DFT results

Cs2SeCl4Br2 (I4/mmm) was studied in HSE06 hybrid DFT, where its volume of the unit cell (18 atoms) equals 618.0 Å³.
orthorhombic BiCdO$_2$Br (Cmcm) was studied in vdW-DF3-opt2, where its conventional cell volume equals 384.8 Å³ and its number of formula units Z equals 4.